Simulation summary

Formula & Symmetry & Theory & Result \\
\hline
In2KI3 & I4/mmm, tetragonal & r2SCAN+rVV10 & I 5p-band center vs. VBM (occupied states) -2.60 eV \\
IrPbCl6 & P-1, triclinic & r2SCAN+rVV10 & Cl 3p-band center vs. VBM (occupied states) -2.79 eV \\
AgAlCr4Se8 & F-43m & r2SCAN & Se 4p-band center vs. VBM (occupied states) -2.91 eV \\
NaRb2GeBr5 & Cmc21, orthorhombic & r2SCAN+rVV10 & Br 4p-band center vs. VBM (occupied states) -2.23 eV \\
Li3ScPu2Te6 & C2/m & r2SCAN+rVV10 & Te 5s-band center vs. VBM (occupied states) -10.66 eV; tellurium 5p occupation number per atom 4.7; Te 5p-band center vs. VBM (occupied states) -2.27 eV \\
Ga2TlRbI4 & P2/m, monoclinic & r2SCAN+rVV10 & Ga 4s-band center vs. VBM (occupied states) -3.50 eV; gallium 4p occupation number per atom 1.0; iodine 5p occupation number per atom 5.3; I 5p-band center vs. VBM (occupied states) -1.98 eV \\
BeYCsTe3 & Cmcm, orthorhombic & r2SCAN+rVV10 & Te 5p-band center vs. VBM (occupied states) -2.02 eV \\
CsPbHgCl5 & C2/c & r2SCAN+rVV10 & Hg 5d-band center vs. VBM (occupied states) -5.80 eV; chlorine 3p occupation number per atom 5.6; Cl 3p-band center vs. VBM (occupied states) -1.91 eV \\
MnBiBa2S5 & Cmc21, orthorhombic & r2SCAN+rVV10 & Mn 3d-band center vs. VBM (occupied states) -2.71 eV; sulfur 3p occupation number per atom 5.0; S 3p-band center vs. VBM (occupied states) -2.07 eV \\
ThCuFrS3 & Cmcm, orthorhombic & r2SCAN+rVV10 & S 3p-band center vs. VBM (occupied states) -2.41 eV \\
BaB2Te2S6 & P-1 & r2SCAN+rVV10 & Te 5p-band center vs. VBM (occupied states) -3.34 eV; sulfur 3p occupation number per atom 4.5; S 3p-band center vs. VBM (occupied states) -2.98 eV \\
Rb3ThBr7 & Cm & r2SCAN+rVV10 & Br 4p-band center vs. VBM (occupied states) -1.59 eV \\
CsGdMnS3 & Cmcm & r2SCAN+rVV10 & Mn 3d-band center vs. VBM (occupied states) -2.41 eV; sulfur 3p occupation number per atom 4.9; S 3p-band center vs. VBM (occupied states) -2.21 eV \\
AuLaSrSe2S & Cmcm, orthorhombic & r2SCAN+rVV10 & Se 4p-band center vs. VBM (occupied states) -2.13 eV; sulfur 3p occupation number per atom 4.9; S 3p-band center vs. VBM (occupied states) -2.96 eV \\
PaRb3Ge2Te6 & C2/m, monoclinic & r2SCAN+rVV10 & Ge 4s-band center vs. VBM (occupied states) -6.56 eV; germanium 4p occupation number per atom 2.0; tellurium 5s occupation number per atom 1.7; Te 5s-band center vs. VBM (occupied states) -10.24 eV; tellurium 5p occupation number per atom 4.5; Te 5p-band center vs. VBM (occupied states) -1.65 eV \\
Zn3LaP3 & Pnma, orthorhombic & r2SCAN & P 3p-band center vs. VBM (occupied states) -2.79 eV \\